DFT results

With r²SCAN, we obtain for trigonal F12H24N6O12S3Sb4 (P3, trigonal) (on the r2SCAN+D4 structure) an optical dielectric constant of 2.55.